First-principles data

## cubic Cl2Hg3Se2 (I2_13)
r2SCAN+rVV10 results
highest phonon frequency: 224 cm-1
highest longitudinal phonon frequency at gamma: 223 cm-1
mean phonon frequency: 109 cm-1
Debye temperature of the mean phonon frequency: 210 K
widest phonon gap: 25 cm-1
zero point energy: 20.3 meV/atom

## Sr3Fe2O7 (I4/mmm)
r2SCAN+U results
remark: may be too low, without LO-TO splitting
highest phonon frequency: 570 cm-1

## rhombohedral AgF3Ni (R-3c)
r2SCAN+U results
highest phonon frequency: 520 cm-1
mean phonon frequency: 224 cm-1
Debye temperature of the mean phonon frequency: 429 K
widest phonon gap: 11 cm-1
zero point energy: 41.6 meV/atom
isochoric specific heat at 298 K: 0.495 J/(g K)

## monoclinic Cd3SeTe2 (Cc)
r2SCAN+rVV10 results
highest phonon frequency: 191 cm-1
highest longitudinal phonon frequency at gamma: 191 cm-1
mean phonon frequency: 108 cm-1
Debye temperature of the mean phonon frequency: 208 K
widest phonon gap: 9 cm-1
zero point energy: 20.1 meV/atom

## orthorhombic BaCrCu2S4 (I222)
DFT-r2SCAN results
remark: has imaginary modes; may be too low, without LO-TO splitting
highest phonon frequency: 420 cm-1

## monoclinic O4Y2 (C2/m)
DFT-r2SCAN results
highest phonon frequency: 897 cm-1
mean phonon frequency: 344 cm-1
Debye temperature of the mean phonon frequency: 661 K
widest phonon gap: 291 cm-1
zero point energy: 64.1 meV/atom
isochoric specific heat at 298 K: 0.486 J/(g K)

## orthorhombic BaCuErS3 (Cmcm)
DFT-r2SCAN results
highest phonon frequency: 324 cm-1
mean phonon frequency: 169 cm-1
Debye temperature of the mean phonon frequency: 325 K
widest phonon gap: 39 cm-1
zero point energy: 31.5 meV/atom
isochoric specific heat at 298 K: 0.301 J/(g K)

## cubic AsRhS (P2_13)
DFT-r2SCAN results
highest phonon frequency: 390 cm-1
mean phonon frequency: 250 cm-1
Debye temperature of the mean phonon frequency: 479 K
widest phonon gap: 25 cm-1
zero point energy: 46.4 meV/atom
isochoric specific heat at 298 K: 0.313 J/(g K)